Al9Rh2Ca (space group I41/amd) | r2SCAN | Drude plasma frequency: 2.69 eV | vF,rms: 3.64 ×10⁵ m/s | resistivity–mean free path product (ρλ): 27.1 ×10⁻¹⁶ Ω m² | smallest intraband plasma frequency: 2.20 eV | highest plasma frequency ωp in any direction: 3.45 eV | figure of merit ρλ along the optimal transport axis: 17.4 ×10⁻¹⁶ Ω m²